Calculated properties

At the DFT (r2SCAN) level, InPu (space group P4/mmm) shows a principal EFG component V_zz at the In site of -16.3 ×10²¹ V/m², a η of the EFG at In of 0.00, a magnitude of the In quadrupole coupling constant of 304 MHz and a highest-frequency In NQR line of 50.7 MHz.

According to DFT (r2SCAN), Yb3Ni13B2 (space group P6/mmm) has a principal EFG component V_zz at the B site of -0.66 ×10²¹ V/m², a η of the EFG at B of 0.00, a magnitude of the B quadrupole coupling constant of 0.649 MHz and a highest-frequency B NQR line of 0.325 MHz.